SnNiF6 (R-3), -3% [0001] uniaxial strain by r²SCAN+SOC => largest single-site spin moment (m_max) 1.789 μ_B, maximum absolute m_orb over all atomic sites 0.090 μ_B
Cs2UBr6 (Fm-3m) by DFT-PBEsol => largest single-site spin moment (m_max) 1.928 μ_B